Ba3Mn2S6 (I4/mmm) | r2SCAN+rVV10 | unit cell volume (Z = 2) 553.3 Å³ | volume per atom 25.15 Å³
Ca2ZrO4 (Pbam) | SevenNet-l3i5 (machine-learned potential) | unit-cell volume 191.5 Å³ | number of atoms in the cell 14
Li3Hg2In3Se8 (P-4) | SevenNet-0 (machine-learned potential) | volume of the unit cell (Z = 1) 448.0 Å³ | volume per atom 28.00 Å³
hcp Ta (P63/mmc) | PBEsol | unit cell volume 36.12 Å³ | number of atoms in the cell 2
LaNi4Sn2 (I4/mcm) | r2SCAN | volume of the unit cell 468.7 Å³ | number of atoms in the cell 28 | volume per atom 16.74 Å³
Ru11Si5 (Pm-3m) | PBEsol | cell volume V (16 atoms) 207.4 Å³ | volume per atom 12.96 Å³
Th2S3-type Ti2O3 | MACE-MPA-0 (machine-learned potential) | cell volume (20 atoms) 182.9 Å³
Sc2Hf2O7 (C2/m) | MACE-MPA-0 (machine-learned potential) | volume of the unit cell 327.0 Å³ | number of atoms in the cell 22
HfFe3Ge2 (P63/mmc) | r2SCAN | unit cell volume (Z = 2) 172.0 Å³ | volume per atom 14.33 Å³
Sr2FeO3Br (P4/nmm) | r2SCAN+U+rVV10 | conventional cell volume 233.9 Å³ | number of atoms in the cell 14 | volume per atom 16.71 Å³
Ta2VPt (P4/mmm) | HSE06 | volume of the conventional unit cell 64.01 Å³ | number of formula units Z 1
Sc6P3TeSe2 (C2/m) | r2SCAN | volume of the unit cell (24 atoms) 489.6 Å³
CsK2At3 (P-3m1) | N12 | unit-cell volume 320.6 Å³ | number of atoms in the cell 6
bunsenite (NiO) | r2SCAN+U | unit cell volume 73.68 Å³ | number of formula units Z 4
YGe2 (I4/mmm) | PBEsol | volume of the unit cell (Z = 2) 133.3 Å³
cubic perovskite SrCoO3 (Pm-3m) | vdW-DF-C09 | unit cell volume (5 atoms) 54.13 Å³ | volume per atom 10.83 Å³